We ran r2SCAN+rVV10 on Ta(110) on BeAl2O4(100) (olivine structure) (remark: this method failed a lab check: a work of adhesion's change between two substrates) and found that its work of separation W_sep is 2.01 J/m2, its adhesion energy W_ad (capped at twice the metal's surface energy) is 2.01 J/m2 and its equilibrium contact angle is 107 deg.
When a fcc Al(100)/cubic YSe(100) junction, fit 2 is calculated with r2SCAN+rVV10, the work of separation W_sep is 1.36 J/m2, the closest atomic contact across the interface is 2.99 Å and the V_CPD is 1.52 eV.
When a Cr(110)/Sr-terminated SrHfO3(010) stack is calculated with r2SCAN+rVV10 (remark: this method failed a lab check: a work of adhesion's change between two substrates), the work of separation W_sep is 1.12 J/m2, the adhesion energy W_ad (capped at twice the metal's surface energy) is 1.12 J/m2 and the equilibrium contact angle is 130 deg.
We ran r2SCAN+rVV10 on C2/c Cu6Sn5(100) on Fm-3m NaBr(110) (remark: this method failed a lab check: work of separation) and found that its work of separation W_sep is 0.44 J/m2.
When Fm-3m YSe(100) on Fm-3m Cu(100), fit 2 is calculated with r2SCAN+rVV10, the work of separation W_sep is 1.68 J/m2, the closest atomic contact across the interface is 2.64 Å and the V_CPD is -1.87 eV.
When a cubic MgS(100)/cubic Dy2O3(110) junction is calculated with r2SCAN+rVV10, the work of separation W_sep is 0.807 J/m2, the closest atomic contact across the interface is 2.00 Å and the interfacial dipole shift is 1.56 eV.
We ran r2SCAN+rVV10 on a cubic BP(110)/cubic Si(110) junction and found that its work of separation W_sep is 2.81 J/m2, its closest atomic contact across the interface is 1.99 Å and its interfacial dipole shift is 0.48 eV.
When a cubic CaS(100)/α-Ge3N4(10-10) junction is calculated with r2SCAN+rVV10, the work of separation W_sep is 1.11 J/m2, the closest atomic contact across the interface is 2.18 Å and the interfacial dipole shift is -0.268 eV.